DFT results

r²SCAN predicts that HfTi7N8 (No. 225) has a states at the Fermi level of 0.43 per eV per atom.
r²SCAN predicts that LaZr2Co9 (R-3m) has a states at the Fermi level of 0.94 per eV per atom.
r²SCAN gives Ti10Ge3As3 (No. 189) a states at the Fermi level of 0.68 per eV per atom.
r2SCAN+U gives Bi2NiOsO8 (No. 2) a states at the Fermi level of 0.017 per eV per atom.
r²SCAN gives Sc2BiN (No. 129) a states at the Fermi level of 0.096 per eV per atom.
r²SCAN gives Sc6ZnIn (No. 123) a states at the Fermi level of 0.83 per eV per atom.
r²SCAN gives YIr4Si2 (P42/mnm) a states at the Fermi level of 0.45 per eV per atom.
r²SCAN predicts that ZrPt9Ga2 (P4/mmm) has a states at the Fermi level of 0.59 per eV per atom.
r²SCAN gives Ca3Y (No. 166) a states at the Fermi level of 1.00 per eV per atom.
r²SCAN gives IrIn6Ge2 (P-62m) a states at the Fermi level of 0.29 per eV per atom.
r²SCAN predicts that Sr2RuN3 (No. 15) has a states at the Fermi level of 0.50 per eV per atom.
r²SCAN gives Mn6Ru6Ga3Ge (No. 166) a states at the Fermi level of 0.50 per eV per atom.
r²SCAN predicts that LaCuGa2 (No. 63) has a states at the Fermi level of 0.31 per eV per atom.
r²SCAN gives LaRh5Si2 (No. 71) a states at the Fermi level of 0.49 per eV per atom.
r²SCAN gives Ta2FePd (No. 123) a states at the Fermi level of 0.58 per eV per atom.
r2SCAN+U predicts that BaCu3Rh4O12 (Im-3) has a states at the Fermi level of 0.33 per eV per atom.
r²SCAN predicts that Mg2Cu2Au3 (No. 65) has a states at the Fermi level of 0.29 per eV per atom.
r²SCAN gives Zr9Mo4O3 (P63/mmc) a states at the Fermi level of 0.62 per eV per atom.
r²SCAN gives TiMn4Pt15 (P4/mmm) a states at the Fermi level of 0.70 per eV per atom.
r²SCAN predicts that CaLa2Zn (No. 123) has a states at the Fermi level of 1.03 per eV per atom.
r2SCAN+rVV10 predicts that Pd2TiTe3 (No. 11) has a states at the Fermi level of 0.69 per eV per atom.
r²SCAN predicts that Hf3ZrRh4 (No. 166) has a states at the Fermi level of 0.79 per eV per atom.
r²SCAN gives CaMg2Au4Ga (No. 166) a states at the Fermi level of 0.33 per eV per atom.
r²SCAN gives CaMgIn (No. 189) a states at the Fermi level of 0.25 per eV per atom.
r²SCAN predicts that Sr2Pt4ZnGe3 (No. 115) has a states at the Fermi level of 0.51 per eV per atom.
r2SCAN+rVV10 gives AgPd3Te6 (No. 146) a states at the Fermi level of 0.49 per eV per atom.
r²SCAN predicts that Mg10Ag3Au3 (No. 189) has a states at the Fermi level of 0.29 per eV per atom.
r²SCAN gives Sr3Mg4Sn4 (Immm) a states at the Fermi level of 0.13 per eV per atom.
r²SCAN gives Zr4GaP (No. 124) a states at the Fermi level of 0.54 per eV per atom.
r²SCAN gives YNiGe2 (Cmcm) a states at the Fermi level of 0.40 per eV per atom.
r²SCAN predicts that HfZrZn3 (No. 63) has a states at the Fermi level of 0.70 per eV per atom.
r2SCAN+rVV10 gives La2YCBi (No. 123) a states at the Fermi level of 0.65 per eV per atom.